First-principles data

Calculations on AuGa5Te8 (P-42m) with DFT (PBEsol) (remark: doubtful: the gap is so narrow that the bands may be inverted) yield a hole mass (harmonic mean over directions) of 0.501 m_e.

Calculations on the (11-20) surface of Nb4NiInC2 (P-6m2) (4.7 Å slab) with HISS (remark: doubtful) yield a density of states within about 0.2 eV of the Fermi level of 0.308 states/eV per atom.

Calculations on cubic LaNi2(110)/monoclinic As2Se3(010) with r2SCAN+rVV10 yield a shortest distance across of 2.24 Å and an interface dipole of -1.79 eV.

Calculations on CrFe4Ir (F-43m) with r2SCAN meta-GGA yield a log moment slope with log volume of 0.77 and a hydrostatic bulk modulus of 175 GPa.

As measured, Si (amorphous) has a refractive index of 3.62 (at 20830 nm). As measured, Si (phase not stated) has an electronic permittivity of 12 (n-type, from image-force lowering at Au contacts; same value as infrared optical (3-15 um), Schottky barrier photoelectric threshold). Calculations on Si (C2/m) with HSE06 hybrid DFT yield an electronic permittivity of 11.3, a refractive index of 3.36, a birefringence of 0.159, a reflectance below the gap of 0.292 and an electronic polarisability of 3.87 Å³ per formula unit.

With r2SCAN+rVV10 shifted to the HSE06 gap, we obtain for Cs2CuICl6 (I4/mmm) a refractive index at long wavelengths of 3.37, an electronic permittivity of 11.4, a birefringence at long wavelengths of 1.626, a birefringence at 589 nm of 2.268, an onset of direct absorption at 1 per μm of 0.80 eV and a calculated onset above band gap of 0.07 eV.

With r2SCAN meta-GGA, we obtain for NiPd2Pt (P4/mmm) a magnetisation of 0.39 T and a spin polarisation at Fermi level of -57 %.

Calculations on Ti2AlB2 (Cmmm) with r2SCAN meta-GGA yield a unscreened plasma energy of free electrons of 3.46 eV, a least unscreened plasma energy over polarisations of 2.73 eV, a lowest plasmon of 20.40 eV, a sunlight absorbed by an opaque piece of 48 %, a daylight through a 10 nm film of 27 % and a width of hyperbolic range of 0.00 eV.

Calculations on PbZrO3 (P4mm) (with the lattice vectors of PbSnO3) with rSCAN yield a calculated band gap of 2.6 eV.

With r2SCAN meta-GGA, we obtain for Rb5GdCr4O16 (P2/m) a calculated band gap of 2.7 eV.

Calculations on the BAs(110)/Pd2B interface with r2SCAN with HSE06 band edges (remark: this method failed its lab check) yield an electron barrier of 1.42 eV and a hole barrier of 0.34 eV.

Calculations on Fe(NH3)3F3 (P2_1/c) with r2SCAN+U+rVV10 yield an electrons per atom (filled shells, F 2p) of 5.7 and a band centre from the valence band top (filled shells, F 2p) of -2.89 eV.

Calculations on Y4Ni3HfO14 (R-3m) with r2SCAN+U yield a formation energy of -2.6 eV per atom.

With r2SCAN meta-GGA, we obtain for Ni2GeP (Pnma) a colour CIELAB (L*) of 80, a colour CIELAB (a*) of 1, a colour CIELAB (b*) of 7 and a colour CIELAB (C*) of 7.

With r2SCAN meta-GGA, we obtain for Sr3Ti2RuO9 (P-3m1) a magnetisation of 0.13 T and a spin polarisation at Fermi level of -100 %.

Calculations on tetragonal Hf5Te4(110)/trigonal Te(10-10) with r2SCAN+rVV10 (remark: this method failed a lab check: work of separation) yield a work of separation of 1.03 J/m².

Calculations on Zr2CoNi2PdGe3 (Amm2) with DFT (PBEsol) yield a volume of 14 Å³ per atom.

Calculations on Zr3Nb2Ge3 (P6_3/mcm) with r2SCAN meta-GGA yield a shear modulus of 73.0 GPa, a Young's modulus of 188 GPa, a Poisson ratio of 0.29, a density of 7.56 g/cm³, a hydrostatic bulk modulus of 148 GPa and a universal anisotropy index of 0.62.

With r2SCAN meta-GGA, we obtain for ZrPdCu4 (F-43m) a reflectance (450 nm) of 49 %, a reflectance (550 nm) of 53 %, a reflectance (633 nm) of 59 % and a reflectance (650 nm) of 58 %.

With MACE-MPA-0 (machine-learned potential), we obtain for HfAu2Zn (P4/mmm) (remark: without LO-TO splitting) a highest zone-center phonon frequency of 140 cm⁻¹.

With r2SCAN meta-GGA, we obtain for CuAgAl (I4mm) a states at the Fermi level of 0.20 per eV per atom.

With DFT (PBEsol), we obtain for FeMnPtPd2Ni3 (Pm) (at 3 GPa) a lattice constant a of 4.526 Å, a lattice constant b of 2.650 Å, a lattice constant c of 8.515 Å, a density of 11.51 g/cm³, a mean distance to the nearest neighbour of 2.531 Å and a shortest distance from Fe to its first shell of neighbours of 2.552 Å.

Calculations on La6Si2Te3S (C2/m) with r2SCAN+rVV10 yield a states at Fermi level with spin-orbit coupling of 0.39 per eV per atom.

Calculations on Na2PdSe2 (Cmc2_1) with r2SCAN meta-GGA yield a density of 4.58 g/cm³, an energy above competing phases of -38 meV/atom and a cohesive energy of 3.21 eV/atom.

Calculations on FeIn2TeSe3 (P1) with r2SCAN+rVV10 yield an electron mass (along [011]) of 1.2 m_e, an electron mass (at 16° from the normal to the bc plane) of 2.1 m_e and an electron mass (at 12° from [1−11]) of 18 m_e.

Calculations on Sr on K's site in K3(CO3)F (R-3c) (in the growth that favours it most) with r2SCAN with HSE06 band edges (remark: further charges may be stable) yield a formation energy with Fermi level at valence band top (charge +1) of -2.96 eV and a formation energy with Fermi level at valence band top (charge -1) of 7.84 eV.

Calculations on K3Tm2BiTe6 (C2/m) with r2SCAN+rVV10 shifted to the HSE06 gap (remark: 4f levels left out) yield an onset of direct absorption at 1 per μm of 2.99 eV, a calculated onset above band gap of 0.25 eV, an onset of direct absorption at 10 per μm of 3.01 eV, a direct absorption at 589 nm of 0.00 per μm and an efficiency of an ideal solar cell 0.5 μm thick by direct absorption of 4.3 %.

Calculations on non-crystalline La0.49Si0.45Ti0.06Ox with a learned potential yield a density of 4.567 g/cm³, a number density of 67.855 atoms/nm³ and a mean coordination of the cations of 5.720.

With HSE06 hybrid DFT, we obtain for Ga3BPAs2Sb (P1) a calculated smallest direct gap of 1.133 eV and a hole mass (harmonic mean over directions) of 0.169 m_e.

Calculations on Hf2Mn2Al (P4/mbm) with r2SCAN meta-GGA yield a states at Fermi level with spin-orbit coupling of 0.61 per eV per atom and a cohesive energy with spin-orbit coupling of 4.60 eV/atom.

With r2SCAN meta-GGA, we obtain for NdBi2O4I (P4/mmm) (remark: 4f levels left out) an energy above hull of 0.0 meV/atom, a density of 8.11 g/cm³ and a formation energy with spin-orbit coupling of -1.943 eV/atom.

With r2SCAN meta-GGA, we obtain for CaScMg7Sn (Amm2) a volume of 24 Å³ per atom.